| formula | space group | method | result |
|---|---|---|---|
| Co2 Cu2 Hf3 Sb4 | P-4m2 | r2SCAN | volume of the conventional unit cell (Z = 1) 219.6 Å³; volume per atom 19.96 Å³ |
| Br2 Li4 S1 | P4<sub>1</sub>22 | r2SCAN | volume of the unit cell (Z = 4) 609.3 Å³ |
| Ga1 In1 O6 Zn3 | R3m | PET-MAD-S 1.6 (machine-learned potential) | volume of the unit cell (hexagonal axes, Z = 3) 387.3 Å³ |
| Au1 Ca1 P1 | P6<sub>3</sub>/mmc | r2SCAN | volume of the conventional unit cell 124.7 Å³; number of formula units Z 2 |